First-principles data

Compound & Symmetry & System & Functional & Result \\
\hline
2H-stannic sulfide & P$\bar{3}$m1, #164 & - & r2SCAN+rVV10 & mean α$_L$ (100 K) 7.2 ppm/K; mean α$_L$ (200 K) 10.2 ppm/K; mean α$_L$ (300 K) 11.1 ppm/K; mean α$_L$ (400 K) 11.5 ppm/K; mean α$_L$ (500 K) 11.7 ppm/K; mean α$_L$ (700 K) 11.8 ppm/K \\
Cs3NaIrO4 & C2/c & - & r2SCAN & energy above the hull (EAH) 0.0 meV per atom; atomization energy per atom 3.78 eV per atom; crystal density 5.50 g/cc; formation energy per atom including spin-orbit coupling -1.386 eV per atom \\
tetragonal Sr$_2$Zn$_4$Ga$_3$Sn & P$\bar{4}$m2, #115 & +1.2% biaxial strain parallel to (110) & PBEsol & density of electronic states g(E) within roughly 0.2 eV on either side of the Fermi level 0.347 states/eV per atom; strain energy 1.897 meV per atom; mean in-plane normal stress in the tension-positive convention 1.216 GPa \\
orthorhombic CsMgP$_7$ & P2$_1$2$_1$2$_1$, #19 & - & r2SCAN+rVV10 & magnetic moment 0.00 Bohr magnetons per atom \\
monoclinic BaLaO$_2$I & P2$_1$/m, #11 & - & r2SCAN+rVV10 & magnitude of C$_Q$(La) 76.0 MHz; highest-frequency La NQR line 16.3 MHz; electric field gradient (EFG) V$_{zz}$ at iodine nuclei 3.93 ×10²¹ V/m²; (V$_{xx}$ − V$_{yy}$)/V$_{zz}$ at the I site 0.94; magnitude of C$_Q$(I) 65.4 MHz; highest-frequency I NQR line 17.5 MHz \\
tetragonal gadolinium sulfofluoride (GdSF) & P4/nmm, #129 & - & r2SCAN & separation of the two highest valence bands in the VBM spin channel 0.00 eV \\
bowieite (dirhodium trisulfide) & - & (010) facet, 11.9 Å thick & HSE06 & valence band maximum below the vacuum level 6.10 eV \\
4H-zinc monosulfide & - & electron transport & HSE06 + SOC & S at carrier concentration 1e+18 cm⁻³ and T = 300 K -290 μV K⁻¹; S at carrier concentration 1e+20 cm⁻³ and T = 300 K -32 μV K⁻¹ \\
tetragonal FePt$_6$Zn & P4/mmm, #123 & - & PBEsol & volume 14.4 Å^3/atom \\
tetragonal NiIrGaAl & P4mm, #99 & - & r2SCAN & electric field gradient (EFG) V$_{zz}$ at nickel nuclei -1.86 ×10²¹ V/m²; (V$_{xx}$ − V$_{yy}$)/V$_{zz}$ at the Ni site 0.00; magnitude of C$_Q$(Ni) 7.30 MHz; highest-frequency Ni NQR line 3.65 MHz; electric field gradient (EFG) V$_{zz}$ at gallium nuclei -1.97 ×10²¹ V/m²; (V$_{xx}$ − V$_{yy}$)/V$_{zz}$ at the Ga site 0.00 \\
BaSr3Bi2O & I4mm & (107) surface, ending in Bi over Ba, Sr, O (out of SrO) and Sr, from the bulk band edges & HSE06 & valence band maximum below the vacuum level 3.33 eV \\
GeSi5 & P2/c & +1% biaxial strain in the (001) plane & PBEsol & strain energy 2.035 meV per atom; mean in-plane normal stress in the tension-positive convention 1.576 GPa \\
Mg3Zn5Ga2 & C2/c & - & r2SCAN & Im ε$_{inter}$ at ħω = 0.5 eV 162; Im ε$_{inter}$ at ħω = 0.75 eV 114; Im ε$_{inter}$ at ħω = 1 eV 95; Im ε$_{inter}$ at ħω = 1.25 eV 80; Im ε$_{inter}$ at ħω = 1.5 eV 55; Im ε$_{inter}$ at ħω = 2 eV 27 \\
orthorhombic Sc$_6$Ni$_2$Si & Immm, #71 & - & r2SCAN & R at λ = 450 nm 48 %; R at λ = 550 nm 52 %; R at λ = 633 nm 52 %; R at λ = 650 nm 53 % \\
Y2RuZn & P4/mmm & 99Ru Mössbauer spectrum & r2SCAN & δ$_{IS}$ (Ru, rel. to Ru metal) -0.07 mm/s; signed quadrupole coupling constant (QCC) of Ru -0.30 mm/s; electric field gradient (EFG) V$_{zz}$ at ruthenium nuclei -3.88 ×10²¹ V/m²; (V$_{xx}$ − V$_{yy}$)/V$_{zz}$ at the Ru site 0.00 \\
Y4CoCuS2 & Amm2 & +3% biaxial strain in the (001) plane, other dimensions held & LDA & density of electronic states g(E) within roughly 0.2 eV on either side of the Fermi level 0.657 states/eV per atom \\